Calculated properties

Ni2PtO4 (Cmmm), double counting: following, kelvin: 600 | PBEsol+DMFT at 600 K, paramagnetic | DMFT spectral gap in the paramagnetic state: 2.4 eV | largest PM-state long-lived site magnetic moment along one axis calculated with DMFT: 1.9 μ_B | largest instantaneous local magnetic moment along one axis from DMFT: 1.92 μ_B
ordered Zr0.5Ti0.5Rh (Fm-3m) | r²SCAN | crystal density: 8.79 g/cm^3 | signed distance to the hull of all other phases (positive above): 123 meV per atom | density of states at the Fermi level: 1.09 per eV per atom